DFT results

NaLi2AgI4 (space group I-42m) by r²SCAN+D4 => volume 35.6 A^3/atom
Bi4Ti3Ba (space group Fmmm, #69) by r²SCAN+rVV10 => formation energy per atom -0.55 eV atom⁻¹